DFT results

r2SCAN meta-GGA predicts that InHf2B (space group R-3m) has an interband ε2 (3 eV) of 14 and an interband ε2 (5 eV) of 5.1.
r2SCAN meta-GGA gives Pd2Y4O (space group P21/m) an interband ε2 (0.5 eV) of 68, an interband ε2 (0.75 eV) of 42, an interband ε2 (1 eV) of 29, an interband ε2 (1.25 eV) of 23, an interband ε2 (1.5 eV) of 16 and an interband ε2 (2 eV) of 8.7.
r2SCAN meta-GGA gives Sn2InSc (space group P4/mmm) an interband ε2 (0.5 eV) of 101, an interband ε2 (0.75 eV) of 99, an interband ε2 (1 eV) of 53, an interband ε2 (1.25 eV) of 35, an interband ε2 (1.5 eV) of 27 and an interband ε2 (2 eV) of 17.
r2SCAN meta-GGA predicts that AuPt4Ni5 (space group P4/mmm) has an interband ε2 (3 eV) of 12 and an interband ε2 (5 eV) of 5.4.
r2SCAN meta-GGA gives AlNiPt2 (space group Fm-3m) an interband ε2 (0.5 eV) of 64, an interband ε2 (0.75 eV) of 48, an interband ε2 (1 eV) of 33, an interband ε2 (1.25 eV) of 21, an interband ε2 (1.5 eV) of 16 and an interband ε2 (2 eV) of 11.
r2SCAN meta-GGA gives ordered Ta2.5Nb0.5W2 (space group P4/mmm) an interband ε2 (3 eV) of 18 and an interband ε2 (5 eV) of 22.
r2SCAN+rVV10 gives NiPdS4 (space group C2/c) an interband ε2 (3 eV) of 12 and an interband ε2 (5 eV) of 5.0.
r2SCAN meta-GGA gives AgPd3Zr6Hf2 (space group P4/mmm) an interband ε2 (0.5 eV) of 38, an interband ε2 (0.75 eV) of 45, an interband ε2 (1 eV) of 40, an interband ε2 (1.25 eV) of 27, an interband ε2 (1.5 eV) of 30 and an interband ε2 (2 eV) of 29.